Calculated properties

Calculations on Na14Mg2S9 [P-3] with r²SCAN yield an atomic volume of 23.6 Å^3/atom.
With r²SCAN, we obtain for SnNbZr2 [P4/mmm, no. 123] a DOS at EF with SOC of 0.65 per eV per atom.
With GGA-PBEsol, we obtain for a K atom occupying a La lattice site (K_La) in GaZn3La2Ge4 [C222, no. 21] (1 of 6 replaced) a substitutional energy of 1.54 eV.
With HSE12s, we obtain for Au3Sr [R-3m, no. 166] an atomic volume of 24.6 Å^3/atom.
With r2SCAN+rVV10, we obtain for C17H12BrN3O6 [P-1] an avg. Bader charge (C) of 0.04 e, an avg. Bader charge (H) of 0.09 e, an avg. Bader charge (O) of -0.47 e, an avg. Bader charge (N) of 0.39 e and an avg. Bader charge (Br) of -0.08 e.
With r2SCAN+rVV10, we obtain for GaMgRb2Sb2 [Ibam, no. 72] a g(EF) of 0.12 per eV per atom.
Calculations on HgAg2SiTe4 [I-42m, no. 121] with GGA-PBEsol yield a formation energy of -0.06 eV/atom.
With r²SCAN, we obtain for Rb2Li4Gd4S9 [C2/m] an avg. Bader charge (Rb) of 0.82 e, an avg. Bader charge (Li) of 0.88 e, an avg. Bader charge (Gd) of 1.93 e and an avg. Bader charge (S) of -1.43 e.
Calculations on CoFr4O4 [C2/m, no. 12] with r2SCAN+U+rVV10 yield an avg. Bader vol. (Fr) of 36.2 Å³, an avg. Bader vol. (Co) of 11.8 Å³ and an avg. Bader vol. (O) of 15.8 Å³.
Calculations on SnBa3As4 [Pnma, no. 62] with r2SCAN+rVV10 yield a formation energy of -1.08 eV/atom.
Calculations on Cd2Ge2Sb3P [C2, no. 5] with HSE (remark: doubtful: it includes the strain energy of another functional's geometry) yield a formation energy of -0.04 eV/atom.
Calculations on NpMnTlSe3 [P21/m, no. 11] with r2SCAN+rVV10 yield an electron effective mass for density of states calculations of 4.5 m_0, a NC (300 K) of 2.4e+20 per cm³, a separation between the lowest conduction band and the next one of the same spin of 0.00 eV, a hole effective mass mp* of 2.6 m_0, a density of states effective mass of holes of 2.9 m_0 and a VB effective density of states at 300 K of 1.2e+20 per cm³.
Calculations on UNiBiO6 [P-3, no. 147] with r2SCAN+U yield an electron effective mass of 2.80 m_0.
Calculations on fluorite-type HgF2(111) covered by hexagonal MoSe2(0001) with r2SCAN+rVV10 yield an ideal work of separation of 0.43 J m-2, a shortest distance across the interface of 2.90 Å and an interfacial dipole of -1.24 eV.
Calculations on Pd5Mn3 [P4/mmm, no. 123] with r²SCAN (remark: metallic, and in good metals electrons carry most of the heat) yield a B/G of 2.39, a P-wave velocity VP of 4.88 km/s, a S-wave velocity VS of 2.53 km/s, a Debye velocity of 2.83 km/s, a TD of 343 K and a κ_min of 0.92 W/m-K.
Calculations on In2CuMg3Gd3 [P-62m, no. 189] with r²SCAN yield a principal component of the electric field gradient at the indium site of -10.2 ×10²¹ V/m², an asymmetry parameter of the electric field gradient at In of 0.10, a magnitude of the In quadrupole coupling constant of 190 MHz and a highest In NQR frequency of 31.7 MHz.
Calculations on AsHSe2 [P-1, no. 2] with r2SCAN+rVV10 yield an electron effective mass for density of states calculations of 0.54 m_0, a NC (300 K) of 9.9e+18 per cm³, an energy separation to the next conduction band of 0.23 eV, a hole effective mass mp* of 0.25 m_0, a density of states effective mass of holes of 0.52 m_0 and a VB effective density of states at 300 K of 9.3e+18 per cm³.
With HSE12, we obtain for Mo2CSi [P63/mmc, no. 194] a theoretical energy band gap of 0.00 eV.
Calculations on CdLa2Si2 [P4/mbm, no. 127] with r2SCAN+rVV10 yield a bulk modulus B of 69 GPa.
With r²SCAN, we obtain for Sc3NiN [Cmcm] an ωp of 2.55 eV, a Fermi-surface rms average of vF of 2.54 ×10⁵ m/s, a ρλ of 20.3 ×10⁻¹⁶ Ω m², a plasma frequency along the direction where it is lowest of 1.85 eV, a maximum plasma frequency of 3.21 eV and a resistivity–mean free path product along the best axis of 13.1 ×10⁻¹⁶ Ω m².
With r²SCAN, we obtain for PtRhLaCa [Amm2, no. 38] a formation energy of -0.86 eV/atom.
Calculations on Al2Zn3Ag2 [C2/m, no. 12] with r²SCAN yield a reflectivity at 450 nm of 79 %, a reflectivity at 550 nm of 77 %, a reflectivity at 633 nm of 76 % and a reflectivity at 650 nm of 76 %.
With HSE, we obtain for a (01-18)-oriented ordered CdTe0.5Se0.5 surface [R3m, no. 160] (Cd2TeSe-terminated, with Cd2TeSe beneath, from the bulk band edges) a surface electron affinity of 4.67 eV.
With r2SCAN+rVV10, we obtain for BiPrCs2S4 [P2/m, no. 10] (remark: 4f levels left out) a theoretical smallest direct band-gap energy Eg,dir of 2.54 eV.